With r2SCAN+rVV10, we obtain for tetragonal C8H8Cl2CoN4 (space group I4122, No. 98) an electrons per atom (filled shells, H 1s) of 0.6, a band centre from the valence band top (filled shells, H 1s) of -6.70 eV, an electrons per atom (filled shells, Cl 3p) of 5.7 and a band centre from the valence band top (filled shells, Cl 3p) of -1.95 eV.
Calculations on the (010) facet of monoclinic BaIr2Si9 (space group C2/c, No. 15) (top layer a half layer of Si, then Ba) with DFT (r2SCAN) yield a surface energy of 1.26 J/m2.
Calculations on orthorhombic BaSrY4O8 (space group Pmc21, No. 26) with DFT (r2SCAN) yield a shear modulus of 65.6 GPa, a Young's modulus of 167 GPa, a Poisson ratio of 0.27, a density of 5.56 g/cm³, a hydrostatic bulk modulus of 122 GPa and a universal anisotropy index of 0.14.
With r2SCAN+rVV10, we obtain for tetragonal Mg3TiSe5 (space group P-4m2, No. 115) a magnetic moment of 0.00 μB/atom.
With MS-B86bl, we obtain for an Al-for-Nb substitution in L12 NbRu3 (space group Pm-3m, No. 221) (with 12.5% aluminum) a density of states within about 0.4 eV of the Fermi level of 1.107 states/eV per atom.
Calculations on monoclinic CoAuTe4 (space group C2/m, No. 12) with r2SCAN+rVV10 yield a states at the Fermi level per eV per atom of its element (Co 3d) of 0.39, a states at the Fermi level per eV per atom of its element (Au 5d) of 0.11, a states at the Fermi level per eV per atom of its element (Te 5s) of 0.019 and a states at the Fermi level per eV per atom of its element (Te 5p) of 0.35.
With DFT (r2SCAN), we obtain for La4Cu3Bi8 (space group P-42m) a density of 9.42 g/cm³, an energy above competing phases of 8 meV/atom, a cohesive energy of 3.74 eV/atom and a states at Fermi level of 0.31 per eV per atom.
Calculations on Pd2GaTe (space group P21/c) with DFT (r2SCAN) yield a states at the Fermi level of 0.33 per eV per atom.